First-principles data

Formula	Symmetry	Theory	Remark	Result
AuRbS	P-6m2	r2SCAN+rVV10	-	volume of the conventional unit cell (Z = 1) 78.36 Å³
Rb5Cs3Se4	Pm	DFT (PBEsol)	-	cell volume 479.2 Å³; number of atoms in the cell 12
BiI3-type AmI3	-	r2SCAN+rVV10	-	conventional cell volume (hexagonal axes) 1051 Å³; number of formula units Z 6; volume per atom 43.80 Å³
GaAuI4	I-4	MACE-MPA-0 (machine-learned potential)	doubtful: it relaxed to a cell whose proportions differ from the given one's by over 8%	unit cell volume 534.6 Å³; number of atoms in the cell 12